DFT results

- P63/mmc Tb(10-10) on F-43m CdS(110): r²SCAN+rVV10 (remark: this method failed a lab check: work of separation) work of separation 2.27 J/m²
- NdMn2Ge2 [No. 139]: r²SCAN electrons per atom (filled shells, Ge 4p) 3.3, band centre from the Fermi level (filled shells, Ge 4p) -3.11 eV
- Ge3As4 [No. 227]: LAK density of states within about 0.4 eV of the Fermi level 0.525 states/eV per atom
- RbCO3 [No. 167], biaxially strained by -3.6% in the (11-20) plane: PET-OMat-S (machine-learned potential) lowest optical phonon at the zone centre (negative if imaginary) 25.66 cm⁻¹
- RbPuO3 [No. 221]: r²SCAN+U nearest neighbours (Pu–O) 2.15 Å, nearest neighbours (Rb–O) 3.04 Å
- V7Co [I4/mmm]: r²SCAN field gradient Vzz (Co) 0.99 ×10²¹ V/m², field gradient's asymmetry (Co) 0.00, quadrupole coupling size (Co) 10.0 MHz, highest NQR line (Co) 2.15 MHz
- Fe6CoAl [R-3m]: r²SCAN ratio of the second-greatest to the greatest of the three principal plasma energies 0.94, share of sunlight that a flat surface absorbs 37 %, transmittance of daylight through a film 200 nm thick 0.00 %, plasmonic quality −ε1/ε2 at 555 nm 0.10, reflectance at 555 nm 53 %, contrast of the reflectance between polarisations at 555 nm 2 points
- Gd4Au2O9 [No. 60]: r²SCAN energy above hull 1 meV/atom, cohesive energy 5.85 eV/atom, density 9.37 g/cm³, formation energy with spin-orbit coupling -2.627 eV/atom